DFT results

At the r2SCAN+U level, Ba<sub>2</sub>MnB<sub>6</sub>O<sub>12</sub> (R-3) shows a net magnetic moment of 0.24 μB/atom.
At the r2SCAN+U level, Pu2O(AsO4)2 (C2221) shows a net magnetic moment of 0.62 μB/atom.
At the r2SCAN+U+rVV10 level, Cs4LiMn3Br12 (Im-3m) shows a net magnetic moment of 0.70 μB/atom.
At the DFT (r2SCAN) level, F12Na6Ru (P-1) shows a net magnetic moment of 0.21 μB/atom.
At the DFT (r2SCAN) level, intermetallic W<sub>2</sub>Ni<sub>8</sub>Pt (C2/m) shows a net magnetic moment of 0.00 μB/atom.
At the DFT (r2SCAN) level, intermetallic Hf<sub>2</sub>Ir<sub>3</sub>Sn<sub>2</sub> (R3m) shows a net magnetic moment of 0.14 μB/atom.
At the DFT (r2SCAN) level, Ba<sub>3</sub>C<sub>4</sub>N<sub>2</sub> (P2<sub>1</sub>/c) shows a net magnetic moment of 0.00 μB/atom.
At the DFT (r2SCAN) level, Zr2AgIn (I4/mmm) shows a net magnetic moment of 0.00 μB/atom.